FrAsS3 (Immm) was studied in r²SCAN+rVV10, where its calculated smallest direct gap equals 1.68 eV, its calculated band gap including spin-orbit coupling equals 1.66 eV and its calculated E_g^dir (with SOC) equals 1.66 eV.
MgCrTi(PO4)3 (R3c, #161) was studied in HSE06, where its calculated smallest direct gap equals 3.85 eV.
AlGe2AsO8 (Immm) was studied in r2SCAN, where its calculated smallest direct gap equals 2.01 eV.
thorium tritelluride (ThTe3) (Cmcm, #63) was studied in HSE06, where its calculated smallest direct gap equals 1.20 eV, its calculated band gap including spin-orbit coupling equals 0.70 eV and its calculated E_g^dir (with SOC) equals 1.00 eV.
Within HSE06, Sr4GeSe2 (I-42d) is found to have a calculated smallest direct gap of 1.32 eV and a calculated band gap including spin-orbit coupling of 1.28 eV.
GaSnTaO6 (P-31c) was studied in HSE06, where its calculated smallest direct gap equals 4.69 eV, its calculated band gap including spin-orbit coupling equals 4.53 eV and its calculated E_g^dir (with SOC) equals 4.70 eV.
tribarium tungstate (Ba3WO6) (Fm-3m, #225) was studied in r2SCAN, where its calculated smallest direct gap equals 3.18 eV and its calculated band gap including spin-orbit coupling equals 3.13 eV.
magnesium orthotellurate (Mg3TeO6) (R-3, #148) was studied in HSE06, where its calculated smallest direct gap equals 5.47 eV and its calculated band gap including spin-orbit coupling equals 5.23 eV.
Rb3InO3 (C2/m) was studied in r2SCAN, where its calculated smallest direct gap equals 2.47 eV.
ordered Ba0.5Sr0.5CrO4 (R-3, #148) was studied in HSE06, where its calculated smallest direct gap equals 4.61 eV and its calculated band gap including spin-orbit coupling equals 4.58 eV.
Experiment gives BaCuSeF (P4/nmm) a band gap of 3.0 eV (298 K, bulk sample, undoped). Within B3LYP, BaCuSeF (P4/nmm, #129) (at the r2SCAN geometry) is found to have a calculated smallest direct gap of 2.96 eV.
Experimentally, Mg2SiO4 (Pnma) has an optical gap of 7.5 eV (forsterite, single crystal, onset of absorption, possibly excitonic, band gap may be higher, optical transmission). forsterite (Mg2SiO4) (Pnma) was studied in HSE06, where its calculated smallest direct gap equals 6.70 eV.
Within HSE06, KCrSn2Cl8 (P-1, #2) is found to have a calculated smallest direct gap of 3.06 eV and a calculated band gap including spin-orbit coupling of 2.97 eV.
rock salt calcium telluride (Fm-3m, #225) (r2SCAN+rVV10 optimized structure) was studied in LC-ωPBE, where its calculated smallest direct gap equals 8.19 eV.
Experimentally, Ga2.25As0.75Se2.25 (alloy, sphalerite, F-43m) has a band gap of 1.7 eV (conductivity and Hall vs temperature). Ga3AsSe3 (Cm, #8) was studied in GW (G₀W₀@r²SCAN), where its calculated smallest direct gap equals 1.66 eV, its Z(VBM) equals 0.76, its spectral weight of the quasiparticle peak at the CBM equals 0.79, its calculated band gap including spin-orbit coupling equals 1.62 eV and its calculated E_g^dir (with SOC) equals 1.65 eV.
Rh2UO6 (P4_2/mnm, #136) was studied in HSE06, where its calculated smallest direct gap equals 2.19 eV, its calculated band gap including spin-orbit coupling equals 1.95 eV and its calculated E_g^dir (with SOC) equals 2.06 eV.